Calculated properties

cubic TbB12 (Fm-3m)
functional: DFT (r2SCAN)
unit cell volume: 421.2 Å³
number of formula units Z: 4

orthorhombic SnGe2C (Pmm2)
functional: SevenNet-l3i5 (machine-learned potential)
remark: doubtful: it relaxed to a cell whose proportions differ from the given one's by over 8%
unit cell volume: 79.72 Å³
number of formula units Z: 1

orthorhombic Rb2AgTaS4 (Fddd)
functional: DFT (r2SCAN)
unit cell volume (Z = 8): 1935 Å³

hexagonal Ti2Nb7WSe16 (P-6m2)
functional: r2SCAN+rVV10
unit cell volume (26 atoms): 536.4 Å³

rhombohedral YAgSe2 (R-3m)
functional: HSEsol
unit cell volume (hexagonal axes, Z = 3): 279.1 Å³

orthorhombic Ca2IrB10 (Pbam)
functional: DFT (r2SCAN)
unit cell volume (Z = 2): 273.0 Å³
volume per atom: 10.50 Å³

orthorhombic K2Li4PSb (Pmm2)
functional: PET-MAD-S 1.6 (machine-learned potential)
unit cell volume: 193.7 Å³
number of formula units Z: 1

monoclinic Mg2Ti3O8 (C2/m)
functional: hybrid DFT (HSE06)
unit cell volume: 281.0 Å³
number of atoms in the cell: 26
volume per atom: 10.81 Å³

Mg2CuZnO4 (P4/mmm)
functional: DFT (LDA)
unit cell volume: 73.79 Å³
number of formula units Z: 1

Al3P2As (Imm2)
functional: PET-OMAD-S (machine-learned potential)
unit cell volume: 254.7 Å³
number of formula units Z: 2

orthorhombic MoWSi4 (Cmmm)
functional: optB86b-vdW
unit cell volume: 162.9 Å³
number of formula units Z: 2
volume per atom: 13.58 Å³

monoclinic AlGa3Ti2O10 (Cm)
functional: DFT-PBEsol
unit cell volume: 349.0 Å³
number of formula units Z: 2
volume per atom: 10.91 Å³